DFT results

## orthorhombic Ru2WO6 in Pna21, no. 33
r²SCAN+U results
volume of the unit cell: 377.3 Å³
number of atoms in the cell: 36